Task: estimate the r2SCAN+rVV10 result for orthorhombic Li2(N2H4)(BH4)2 in P212121, #19.
Answer: me*[010] 1.5 m0, electron effective mass along [100] 1.7 m0 and electron effective mass along [001] 4.9 m0

Task: estimate the r2SCAN+rVV10 result for trigonal GeSi2H in P-3m1, #164.
Answer: conduction-band effective mass parallel to the ab plane 0.23 m0 and electron effective mass along [001] 1.3 m0

Q: What does r2SCAN+rVV10 give for monoclinic sodium manganese hafnium selenide (Na2MnHf2Se6) in C2/m, #12?
A: The me*[010] is 0.47 m0, the electron mass in a direction 6° away from the perpendicular to the b–c plane is 0.76 m0 and the me* at 6° from c is 1.8 m0.

Q: What does r2SCAN+rVV10 give for trigonal potassium lithium ruthenium bromide (KLiRuBr6) in P312, #149?
A: The conduction-band effective mass parallel to the ab plane is 9.9 m0 and the electron effective mass along [001] is 11 m0.